Q: What does r2SCAN+rVV10 give for monoclinic C2H6KNO4S2 [P2_1/c]?
A: The principal EFG component Vzz at the K site is 0.81 ×10²¹ V/m², the quadrupole asymmetry parameter for potassium is 0.52, the abs(CQ) for K is 1.18 MHz, the highest nuclear quadrupole resonance frequency of potassium is 0.618 MHz, the principal EFG component Vzz at the N site is 8.48 ×10²¹ V/m² and the quadrupole asymmetry parameter for nitrogen is 0.75.